Within DFT (r2SCAN), BaRh2Zn3 in Cmcm, no. 63 is found to have an intrinsic London penetration depth from r²SCAN, with any correction for spin-orbit coupling of 94 nm, a ξ_clean (r²SCAN, incl. spin-orbit coupling correction, if any) of 1551 nm, a λ_ep⟨(ħω)²⟩ in r²SCAN, including any correction for spin–orbit coupling of 67 meV² and an ω_ln of 9.6 meV.